Calculated properties

Crystal & Space group & Theory & Free path beyond which half of the heat is carried at 300 K by the Boltzmann equation in r2SCAN+U [nm] & Share of the heat-carrying phonons' scattering that is by four-phonon collisions at 300 K by the Boltzmann equation in r2SCAN+U [%] \\
\hline
Ba3CdCo2O6 & Pnma & r²SCAN+U & 15.6 & 17.0 \\
CuTi2O5 & C2/c, monoclinic & r²SCAN+U & 17.3 & 7.6 \\